PBEsol+U gives DyO$_4$V [I4$_1$/amd] (remark: other calculations of this phase find no net moment) a total spin moment per formula unit of 5.00 μB.